First-principles data

| Crystal | Symmetry | Functional | Result |
|---|---|---|---|
| Ba₄NTe₂ | I4/mmm, no. 139 | r2SCAN+rVV10 | states at the Fermi level per eV per atom of its element (Ba 5d) 0.73; states at the Fermi level per eV per atom of its element (N 2p) 0.039; states at the Fermi level per eV per atom of its element (Te 5s) 0.018; states at the Fermi level per eV per atom of its element (Te 5p) 0.062 |
| ZrTiN₂ | R3̄m, no. 166 | r2SCAN | states at the Fermi level per eV per atom of its element (Zr 4d) 0.42; states at the Fermi level per eV per atom of its element (Ti 3d) 0.88; states at the Fermi level per eV per atom of its element (N 2p) 0.11 |
| Ba₂Pt₃AuSb₄ | P4̄m2, no. 115 | r2SCAN+rVV10 | states at the Fermi level per eV per atom of its element (Ba 5d) 0.39; states at the Fermi level per eV per atom of its element (Pt 5d) 0.38; states at the Fermi level per eV per atom of its element (Au 5d) 0.13; states at the Fermi level per eV per atom of its element (Sb 5s) 0.062; states at the Fermi level per eV per atom of its element (Sb 5p) 0.51 |
| Ti2Ni | I4/mcm | r2SCAN | states at the Fermi level per eV per atom of its element (Ti 3d) 1.10; states at the Fermi level per eV per atom of its element (Ni 3d) 0.37 |
| Sc₄P₃ | R3̄m, no. 166 | r2SCAN | states at the Fermi level per eV per atom of its element (Sc 3d) 0.47; states at the Fermi level per eV per atom of its element (P 3p) 0.031 |
| Rh₆Cu₅Sb | Cmmm, no. 65 | r2SCAN | states at the Fermi level per eV per atom of its element (Rh 4d) 1.53; states at the Fermi level per eV per atom of its element (Cu 3d) 0.51; states at the Fermi level per eV per atom of its element (Sb 5s) 0.037; states at the Fermi level per eV per atom of its element (Sb 5p) 0.14 |
| Pd₈Pt₂Te | C2/m, no. 12 | r2SCAN | states at the Fermi level per eV per atom of its element (Pd 4d) 0.92; states at the Fermi level per eV per atom of its element (Pt 5d) 1.51; states at the Fermi level per eV per atom of its element (Te 5s) 0.14; states at the Fermi level per eV per atom of its element (Te 5p) 0.39 |
| LaIr₃AuB | P6/mmm, no. 191 | r2SCAN | states at the Fermi level per eV per atom of its element (La 5d) 0.33; states at the Fermi level per eV per atom of its element (La 4f) 0.067; states at the Fermi level per eV per atom of its element (Ir 5d) 0.83; states at the Fermi level per eV per atom of its element (Au 5d) 0.20; states at the Fermi level per eV per atom of its element (B 2p) 0.24 |
| Zr₂IrCu | Pmc2₁, no. 26 | r2SCAN | states at the Fermi level per eV per atom of its element (Zr 4d) 0.87; states at the Fermi level per eV per atom of its element (Ir 5d) 0.21; states at the Fermi level per eV per atom of its element (Cu 3d) 0.091 |
| CaPd₆Ag₅ | Immm, no. 71 | r2SCAN | states at the Fermi level per eV per atom of its element (Ca 3d) 0.19; states at the Fermi level per eV per atom of its element (Pd 4d) 0.37; states at the Fermi level per eV per atom of its element (Ag 4d) 0.057 |
| Gd₂YPt₂CuIn₃ | Amm2, no. 38 | r2SCAN | states at the Fermi level per eV per atom of its element (Gd 5d) 0.77; states at the Fermi level per eV per atom of its element (Gd 4f) 0.041; states at the Fermi level per eV per atom of its element (Y 4d) 0.76; states at the Fermi level per eV per atom of its element (Pt 5d) 0.18; states at the Fermi level per eV per atom of its element (Cu 3d) 0.070; states at the Fermi level per eV per atom of its element (In 5s) 0.034 |
| TmAuAl | Pnma, no. 62 | r2SCAN | states at the Fermi level per eV per atom of its element (Tm 5d) 0.73; states at the Fermi level per eV per atom of its element (Au 5d) 0.076; states at the Fermi level per eV per atom of its element (Al 3p) 0.38 |
| Y₂Ir₄GeSi₃ | P4̄m2, no. 115 | r2SCAN | states at the Fermi level per eV per atom of its element (Y 4d) 0.59; states at the Fermi level per eV per atom of its element (Ir 5d) 0.34; states at the Fermi level per eV per atom of its element (Ge 4s) 0.020; states at the Fermi level per eV per atom of its element (Ge 4p) 0.36; states at the Fermi level per eV per atom of its element (Si 3p) 0.27 |
| Sr4Rh2CuZn | P-6m2 | r2SCAN+rVV10 | states at the Fermi level per eV per atom of its element (Sr 4d) 0.58; states at the Fermi level per eV per atom of its element (Rh 4d) 0.60; states at the Fermi level per eV per atom of its element (Cu 3d) 0.23; states at the Fermi level per eV per atom of its element (Zn 3d) 0.021 |
| Ba₂Sr₃As₃ | P6₃/mcm, no. 193 | r2SCAN+rVV10 | states at the Fermi level per eV per atom of its element (Ba 5d) 0.037; states at the Fermi level per eV per atom of its element (Sr 4d) 0.16; states at the Fermi level per eV per atom of its element (As 4s) 0.004; states at the Fermi level per eV per atom of its element (As 4p) 0.029 |
| Y4Pd3Cu | Pmm2 | r2SCAN | states at the Fermi level per eV per atom of its element (Y 4d) 0.84; states at the Fermi level per eV per atom of its element (Pd 4d) 0.10; states at the Fermi level per eV per atom of its element (Cu 3d) 0.062 |